hexagonal ErNiIn (P6̄2m) by r²SCAN -> temperature coefficient of resistivity at 300 K 0.35 % per K, ρ(77 K) 8.6 uOhm cm, ρ_wire (8 nm, 300 K, best of three axes) 29 uOhm cm, electronic mean free path λ at T = 300 K weighted by contribution to the current 4.0 nm, Drude momentum relaxation time at 300 K 7.5 fs, Wiedemann–Franz estimate of κe at T = 300 K 17 W/m·K
GaTiVO6 (P42nm) by r²SCAN -> volumetric mass density 4.88 g/cm3
I4mm BaSrTi2O6(100) [perovskite (110)] on F-43m AlP(110) by r²SCAN+rVV10 with HSE06 band edges -> Ev(BaSrTi₂O₆) - Ev(AlP) -2.71 eV, Ec(BaSrTi₂O₆) - Ec(AlP) -1.67 eV
Na2Ba6Si4O15 (P21/c) by r²SCAN -> volume per atom 15.2 Å^3/atom
monoclinic WMoSSe₃ (P2/m) by optB88-vdW -> computed direct gap Eg,dir 1.273 eV
orthorhombic Mg₂Pd₅Cu (Pbam) by r²SCAN -> computed band-gap energy 0.00 eV
monoclinic Y₂BiO₅ (P2₁/c) by r²SCAN -> D(EF) 0.063 per eV per atom
MnFe8Ni3 (Pmmm), at 10 GPa by HSE03 -> magnetic moment 2.51 Bohr magnetons per atom
trigonal Al₃PAs₂ (P3m1), +2% strain applied along the [11̄00] axis by HSE06 -> computed direct gap Eg,dir 2.859 eV
pyrochlore Sc2Si2O7 (Fd-3m) by r²SCAN -> mean Bader effective charge QB of Sc 2.12 e, mean Bader effective charge QB of Si 3.34 e, mean Bader effective charge QB of O -1.56 e
oP10-FeB₄, double counting: fixed, bands: r2scan, kelvin: 600, wavelength: 5000 by r²SCAN+DMFT at 600 K with a fixed double counting, paramagnetic, from the conductivity under 0.5 eV -> DMFT plasma frequency from the optical conductivity below 0.5 eV 3.47 eV
Ga(SO4)F (C2/c), (10-1) surface, ending in O over GaSO2F, from the bulk band edges by HSE06 -> surface electron affinity χ 3.71 eV
monoclinic Tl₂Zn₂Si₈O₁₉ (C2) by r²SCAN -> distance to the convex hull 4 meV atom⁻¹, cohesive energy of the solid 5.82 eV atom⁻¹, volumetric mass density 4.20 g/cm3, formation energy with SOC -2.631 eV atom⁻¹
tetragonal ZrTi₂Co (P4/mmm) by r²SCAN (remark: the magnetic order is undecided) -> maximum local magnetic moment 1.40 μ_B, volume magnetization μ0M 0.17 T, absolute DOS spin polarization at EF 5 %, energy change from FM to the most stable non-FM ordering 3 meV per magnetic atom
NbWRu2Ni2 (Imm2) by HSE06 -> ΔHf 0.08 eV atom⁻¹
tetragonal Sc₅Bi₄Se (I4/mmm) by r²SCAN+rVV10 -> DOS(EF) (with SOC) 0.31 per eV per atom
delta-TaN (Fm-3m), dilute Pd solute by r²SCAN (remark: it replaces Ta; with a chemical potential of -0.6 eV for the replaced atom) -> solution energy referenced to the solute's elemental chemical potential 0.28 eV
Nb₅Se₄(110) (I4/m)/BaHCl(101) (P4/nmm) interface by r²SCAN+rVV10 (remark: this method failed a lab check: work of separation) -> work of separation per unit area 0.685 J/m²
trigonal K₃As₂Br₆Cl₃ (P3̄m1) by r²SCAN+rVV10 -> Vzz at the As nucleus -3.22 ×10²¹ V/m², η of the EFG at As 0.00, magnitude of e²qQ/h at the As site 24.2 MHz, highest As NQR frequency 12.1 MHz, Vzz at the Br nucleus 40.2 ×10²¹ V/m², η of the EFG at Br 0.03
monoclinic K₃Nd(PO₄)₂ (P2₁/m) by r²SCAN -> electron effective mass m* 1.00 mₑ
V3O5F (Pmn21), (013) surface, ending in 2 O over O and, on the other side, ending in O over OF by r²SCAN -> averaged surface energy E_surf 0.81 J/m², tensile surface stress averaged over both faces and all in-plane directions 0.9 N/m
orthorhombic Rh₃Zn₂Ga (Cmmm) by r²SCAN -> interband imaginary permittivity ε″ at 0.5 eV 19, interband imaginary permittivity ε″ at 0.75 eV 13, interband imaginary permittivity ε″ at 1 eV 13, interband imaginary permittivity ε″ at 1.25 eV 12, interband imaginary permittivity ε″ at 1.5 eV 12, interband imaginary permittivity ε″ at 2 eV 14
orthorhombic Y₆Co₂Au (Immm) by r²SCAN -> nearest-neighbour spacing d(Co–Co) 2.17 Å, shortest Y–Co bond length 2.76 Å, shortest Y–Au bond length 2.93 Å
ZrTe₅(021) (Cmcm)/SrGa₄O₇(001) (C2/c) interface by r²SCAN+rVV10 (remark: this method failed a lab check: work of separation) -> work of separation per unit area 0.367 J/m²